| Formula | Space group | Theory | Energy of formation [eV/atom] | observed |
|---|---|---|---|---|
| AgBiS2 | R-3m | DFT (PBE) | -0.23 | AgBiS2 (phase not stated): formation enthalpy -118.6 kJ/mol (298 K, EMF) |
| NaLiMgSe2 | P3m1 | r2SCANh | -1.46 | - |